formula, space group, system, functional, remark, result
Yb4Mg3H14, P-62m, -, r2SCAN meta-GGA, -, V_zz at the Mg nucleus 1.66 ×10²¹ V/m²; EFG asymmetry (Mg) 0.57; absolute value of eQV_zz/h at the magnesium nucleus 7.98 MHz; highest zero-field quadrupole resonance frequency of the Mg nuclei 2.27 MHz
intermetallic Ba₂In₄Ga₃Sn, "P4̄m2, #115", -, r2SCAN meta-GGA, "metallic, and in good metals electrons carry most of the heat", ratio of bulk to shear moduli (K/G) 1.99; speed of longitudinal sound waves 3.40 km s⁻¹; shear-wave speed c_s 1.87 km s⁻¹; v_m 2.08 km s⁻¹; Debye temperature 205 K; κ_min 0.44 W/m-K
TlCaGeCl5, C2/c, -, r2SCAN+rVV10, -, minimum Ge–Cl interatomic distance 2.39 Å; minimum Ca–Cl interatomic distance 2.71 Å; minimum Tl–Cl interatomic distance 3.09 Å
intermetallic Ti₃VZn₂, "Cmmm, #65", -, r2SCAN meta-GGA, -, Ti 3d partial density of states at the Fermi level per eV per Ti atom 0.69; V 3d partial density of states at the Fermi level per eV per V atom 0.48; Zn 3d partial density of states at the Fermi level per eV per Zn atom 0.013
2H-tungsten(IV) sulfide, -, "S_W + W_S antisite pair, charge: 0", r2SCAN+rVV10, -, formation energy of a close antisite pair 9.82 eV
WAg₂Te₄O₁₂, "C2/c, #15", -, r2SCAN meta-GGA, -, mean atomic volume 15 Å3/atom
Cd4Te3S, Pmn21, "interstitial H, in the growth that favours it most", r2SCAN+rVV10 with HSE06 band edges, -, formation energy at the VBM for charge state +1 0.74 eV; formation energy at the VBM for charge state -1 3.31 eV
Ge(TeO3)2, P21/c, at 300 K, r2SCAN meta-GGA, -, cutoff frequency for 50% of the phonon heat transport 45 1/cm; cutoff frequency for 90% of the phonon heat transport 103 1/cm
Cs2B12H12, Fm-3, -, r2SCAN meta-GGA, -, electronic contribution to the dielectric constant 2.44; ionic dielectric constant 1.31; refractive index (RI) 1.56; refractive index anisotropy (Δn) 0.000; reflectivity below the band gap 0.048; clamped-ion polarisability 27.7 Å³ per formula unit
Zr4CN3, R-3m, (01-18) surface, r2SCAN meta-GGA, -, surface energy σ 1.6 J/m^2
Bi₂Ba₂O₂S₃, "C2/m, #12", -, r2SCAN+rVV10 and r2SCAN, -, electron Fröhlich parameter α_e 2.40; polaron binding energy for electrons 76 meV; hole Fröhlich coupling constant 2.35; polaronic binding energy of a hole 74 meV; polaron effective mass m_p* (holes) 1.2 m₀; mean longitudinal optical phonon energy 31 meV
AgZnF₅ (silver zinc fluoride), "P1̄, #2", -, r2SCAN meta-GGA, -, energy above the hull (EAH) 46 meV per atom; atomization energy per atom 2.99 eV per atom; ρ 4.24 g/cm^3
Ga₅As₃Se₃, "Pmm2, #25", "Se-on-Ga antisite defect (Se_Ga), Wyckoff site 2h, x = 0.5, y = 0.17, z = 0.5, growth conditions giving the lowest defect formation energy", r2SCAN+rVV10 with HSE06 band edges, -, formation energy at the VBM for charge state +1 2.36 eV; formation energy at the VBM for charge state 0 2.82 eV; formation energy at the VBM for charge state -1 3.38 eV; formation energy at the VBM for charge state -2 5.02 eV; formation energy at the VBM for charge state -3 6.59 eV
AcCmN₂, "R3̄m, #166", -, r2SCAN meta-GGA, -, average Bader charge of Ac 1.89 e; ⟨q_Bader⟩(Cm) 1.80 e; average Bader charge of N -1.84 e
SrCaSb (strontium calcium antimonide), "I4/mmm, #139", -, r2SCAN+rVV10 shifted to the HSE06 gap, -, calculated E_onset − E_g 0.16 eV; direct optical absorption onset E_onset at 10 μm⁻¹ 1.61 eV; α at 589 nm (direct transitions only) 11 per μm; maximum theoretical PV efficiency for a 0.5-micrometer-thick absorber (direct absorption only) 16.9 %
intermetallic Co₂Ga₃, "P4̄c2, #116", -, r2SCAN meta-GGA, -, maximum local moment m_max 0.77 Bohr magnetons; magnetization 0.00 T; absolute value of the spin polarization at E_F 12 %